BaMo3O10 (P2_1/c), Cl_O, atomic position 4e: 0.43, 0.64, 0.92; r²SCAN with HSE06 band edges (remark: further charges may be stable); N_unpaired (q = +1): 0.00; N_unpaired (q = 0): 1
MgGe2O5 (P-1), Ge_i; r²SCAN with HSE06 band edges; N_unpaired (q = +4): 0.00; N_unpaired (q = +3): 1; N_unpaired (q = +2): 0.00; N_unpaired (q = 0): 0.00